SrCa2SnTe4 (I4/mmm, no. 139) by r²SCAN+rVV10 -> unit cell volume (Z = 2) 534.2 Å³
Mo2O2ICl7 (P1) by r²SCAN+rVV10 -> unit cell volume 289.8 Å³, number of formula units Z 1, volume per atom 24.15 Å³
Tl5In3Zr2Te8 (P1) by GGA-PBEsol -> unit cell volume 557.4 Å³, number of atoms in the cell 18
β-Si3N4 (P6_3/m, no. 176) by SevenNet-l3i5+D3(BJ) (machine-learned potential) -> unit cell volume (14 atoms) 146.1 Å³, volume per atom 10.43 Å³
AlSCl (Pca21) by r²SCAN+rVV10 -> unit cell volume 284.3 Å³, number of atoms in the cell 12
LiYI4 (C2/m) by HSE06+D3 -> unit cell volume (48 atoms) 1886 Å³
CrTiTaC3 (Imm2) by r²SCAN -> unit cell volume 122.5 Å³, number of formula units Z 2
delta-Al3Ni2 (P-3m1, no. 164) by r²SCAN -> unit cell volume 67.65 Å³, number of atoms in the cell 5
TaNi2In (Fm-3m, no. 225) by r²SCAN+rVV10 -> unit cell volume (Z = 4) 227.4 Å³
Li2PtGa (F-43m, no. 216) by r²SCAN -> unit cell volume (16 atoms) 217.6 Å³
TiAg2Al (P4/mmm, no. 123) by MACE-MPA-0 (machine-learned potential) -> unit cell volume (4 atoms) 67.02 Å³
Rb4Cu3VF12 (I4/mmm, no. 139) by PBE+U -> unit cell volume (40 atoms) 613.2 Å³